Formula & Space group & Method & Remark & Mixing enthalpy with respect to P63mc BN and P63mc BP [meV atom⁻¹] \\
\hline
B8PN7 & No. 156 & GFN1-xTB (tight binding) & - & 262.4 \\
B4P3N & No. 8 & DFT-PBE & doubtful: it includes the strain energy of another functional's geometry & 353.3 \\